Calculated properties

According to r²SCAN+rVV10, NaZnAsSe3 in P2_1/m, no. 11 has a volume of the conventional unit cell (12 atoms) of 289.3 Å³ and a volume per atom of 24.11 Å³.